DFT results

TiGeO4 (space group P-42_1m, tetragonal), (110) face / band alignment in G0W0 (on r²SCAN's bands) / surface ionization energy (G0W0) 8.77 eV / electron affinity χ of the lowest-energy surface from G_0W_0 5.26 eV